Calculated properties

HSE06 predicts that a (11-20)-oriented Ba2PtCu surface [R3m] (6.7 Å thick film) has a calculated band gap of 0.0 eV.